First-principles data

lithium iron molybdenum oxide (Li4Fe3MoO8) (R-3m) was studied in r2SCAN+U, where its magnetic moment equals 0.8 μB per atom.

Within r2SCAN, ZnNH (Cc) is found to have a magnetic moment of 0.0 μB per atom.

NBrCl4 (R3m) was studied in optB86b-vdW, where its magnetic moment equals 0.0 μB per atom.

NbBaO2N (Pmc2_1) was studied in r2SCAN+rVV10, where its magnetic moment equals 0.0 μB per atom.